DFT results

We ran SevenNet-l3i5 (machine-learned potential) on AlN (Fm-3m) and found that its unit cell volume is 67.10 Å³, its number of atoms in the cell is 8 and its volume per atom is 8.387 Å³.